Crystal  Space group  Functional  Result
In₃Ga₂Sb₃As₂  Imm2, orthorhombic  DFT (PBE)  cell volume V 622.6 Å³; number of formula units Z 2; volume per atom 31.13 Å³
Ta₆VFe  Pmmm, orthorhombic  DFT (PBEsol)  cell volume V 129.1 Å³; number of formula units Z 1
Na₂SrSnSe₄  I4̄2m, tetragonal  r2SCAN+rVV10  cell volume V 453.6 Å³; number of atoms in the cell 16; volume per atom 28.35 Å³
orthorhombic Ta₂NiSe₅  -  PBE+D3(BJ)  cell volume V (Z = 4) 679.5 Å³
β-tridymite SiO₂  -  Vashishta (force field)  cell volume V 205.7 Å³; number of formula units Z 4; volume per atom 17.14 Å³
Cu2HgPbS4  I-42m  mBEEF  cell volume V 358.6 Å³; number of formula units Z 2; volume per atom 22.41 Å³
ScRuMoO₆  P2₁/c, monoclinic  r2SCAN meta-GGA  cell volume V 396.4 Å³; number of formula units Z 4
Cu₂CdSiS₃Se  Cm, monoclinic  MACE-MPA-0 (machine-learned potential)  cell volume V (Z = 2) 328.1 Å³
Pb₃TaZr₂O₉  P3̄m1, trigonal  DFT (PBEsol)  cell volume V 208.8 Å³; number of formula units Z 1
Na₂HPO₃  P2₁/c, monoclinic  r2SCAN meta-GGA  cell volume V 334.0 Å³; number of formula units Z 4
Cd₇S₅Te₂  R3m, rhombohedral  PET-MAD-S 1.6 (machine-learned potential)  cell volume V (hexagonal axes, Z = 3) 1171 Å³
AlIn₃  Pm3̄m, cubic  rSCAN  cell volume V 96.46 Å³; number of atoms in the cell 4; volume per atom 24.12 Å³
Be₂Ge₂PAs₃  C2, monoclinic  r2SCAN+D3(BJ)  cell volume V 301.8 Å³; number of formula units Z 2
Ge4SSeTe2  Pm  rev-vdW-DF2  cell volume V (8 atoms) 201.7 Å³
CaLiP  P6₃/mmc, hexagonal  MACE-MPA-0 (machine-learned potential)  cell volume V 115.9 Å³; number of atoms in the cell 6
Al₂LaZn₃  P6/mmm, hexagonal  r2SCAN-L  cell volume V 111.7 Å³; number of atoms in the cell 6
Ti₆VC  R3m, rhombohedral  r2SCAN meta-GGA  cell volume V (hexagonal axes, 24 atoms) 367.7 Å³; volume per atom 15.32 Å³
Ag₂NiSn  Pmmn, orthorhombic  SevenNet-0 (machine-learned potential)  cell volume V (Z = 2) 137.3 Å³; volume per atom 17.16 Å³
TiV2Mo9  Immm  WC  cell volume V (Z = 2) 361.0 Å³
TiPdPb  F4̄3m, cubic  r2SCAN meta-GGA  cell volume V 246.4 Å³; number of atoms in the cell 12
NbFe₆Ge₆  P6/mmm, hexagonal  r2SCAN meta-GGA  cell volume V (Z = 1) 176.9 Å³
CuCrS₂  R3m, rhombohedral  PET-OMat-S (machine-learned potential)  cell volume V (hexagonal axes, 12 atoms) 197.4 Å³; volume per atom 16.45 Å³
BaMnGe  P4/nmm, tetragonal  CHGNet 0.3.0 (machine-learned potential)  cell volume V 183.2 Å³; number of atoms in the cell 6
Sr₄TeSe₃  R3m, rhombohedral  r2SCAN+rVV10  cell volume V (hexagonal axes, 24 atoms) 1038 Å³; volume per atom 43.24 Å³
ZnPb₂S₂Se  C2, monoclinic  vdW-DF2  cell volume V 343.3 Å³; number of atoms in the cell 12; volume per atom 28.61 Å³
Nb₃Te₂  I4/mmm, tetragonal  rev-vdW-DF2  cell volume V 224.3 Å³; number of formula units Z 2
Cu₄AgAl₃  Pmma, orthorhombic  r2SCAN meta-GGA  cell volume V (Z = 2) 212.6 Å³
GeSb₂Te₄  R3m, rhombohedral  rev-vdW-DF2  cell volume V (hexagonal axes, 21 atoms) 654.7 Å³
NaNO2  Imm2  DFT (PBE)  cell volume V 111.8 Å³; number of atoms in the cell 8
ScAlN₂  P4/mmm, tetragonal  r2SCAN+D3(BJ)-ATM  cell volume V 39.75 Å³; number of formula units Z 1
TaFeAl₂  R3m, rhombohedral  r2SCAN meta-GGA  cell volume V (hexagonal axes, Z = 42) 2454 Å³
AgTaO(SeO₃)₂  Cmcm, orthorhombic  r2SCAN+rVV10  cell volume V 603.7 Å³; number of atoms in the cell 44